crystal & space group & method & volume of the unit cell (Z = 4) [Å³] \\
\hline
ZnH(OH) & Cmc21 & r2SCAN+rVV10 & 165.8 \\